Zn$_{3}$CoFe$_{8}$O$_{16}$ in P$\bar{4}$m2 by r2SCAN+U => C11 297 GPa, C12 106 GPa, C13 149 GPa, C33 255 GPa, C44 94.5 GPa, C66 51.8 GPa
HgCo(SCN)$_{4}$ in I$\bar{4}$ by r2SCAN => C11 28.2 GPa, C12 6.4 GPa, C13 6.9 GPa, C33 6.4 GPa, C44 4.7 GPa, C66 2.7 GPa
BaSn$_{3}$S$_{4}$ in Pm by r2SCAN+rVV10 => C44 25.1 GPa, C55 20.2 GPa, C66 39.0 GPa, C15 3.5 GPa, C25 -4.2 GPa, C35 2.9 GPa
Ca(NH$_{2}$)$_{2}$ in P2$_{1}$/c by r2SCAN => C11 55.1 GPa, C12 24.9 GPa, C13 26.1 GPa, C22 55.2 GPa, C23 37.1 GPa, C33 47.7 GPa
Cs$_{5}$SiP$_{3}$ in Pnma by r2SCAN+rVV10 => C44 6.7 GPa, C55 7.3 GPa, C66 9.5 GPa
Ti$_{4}$Ru$_{5}$Si in P4/mmm by r2SCAN => C11 462 GPa, C12 125 GPa, C13 129 GPa, C33 480 GPa, C44 97.6 GPa, C66 105 GPa
DyNbO4 in C2/c by r2SCAN => C11 240 GPa, C12 78.9 GPa, C13 159 GPa, C22 239 GPa, C23 94.2 GPa, C33 285 GPa
Ca$_{2}$RhPtSn$_{4}$ in Amm2 by r2SCAN => C44 32.8 GPa, C55 33.4 GPa, C66 63.9 GPa
Cr$_{2}$TiO$_{8}$ in C2/c by r2SCAN+rVV10 => C11 50.1 GPa, C12 12.1 GPa, C13 25.2 GPa, C22 15.5 GPa, C23 3.1 GPa, C33 44.5 GPa
cubic Rb$_{2}$Hg(CN)$_{4}$ by r2SCAN+rVV10 => C11 22.1 GPa, C12 14.9 GPa, C44 1.6 GPa
Zr$_{2}$ON$_{2}$ in P1 by r2SCAN => C45 6.5 GPa, C46 0.4 GPa, C56 0.3 GPa
C$_{11}$H$_{15}$ClN$_{4}$ in P2$_{1}$ by r2SCAN+rVV10 => C46 -0.3 GPa
TiMo$_{2}$Ga in Ama2 by r2SCAN => C11 367 GPa, C12 122 GPa, C13 116 GPa, C22 303 GPa, C23 171 GPa, C33 289 GPa
La$_{3}$In$_{2}$Ga$_{3}$O$_{12}$ in Ia$\bar{3}$d by r2SCAN => C11 244 GPa, C12 102 GPa, C44 61.5 GPa
Sc$_{2}$Si$_{9}$B$_{36}$C in Cm by r2SCAN => C11 355 GPa, C12 49.0 GPa, C13 103 GPa, C22 391 GPa, C23 88.3 GPa, C33 336 GPa
La$_{6}$ZnGa$_{5}$ in Immm by r2SCAN => C44 41.1 GPa, C55 17.4 GPa, C66 40.7 GPa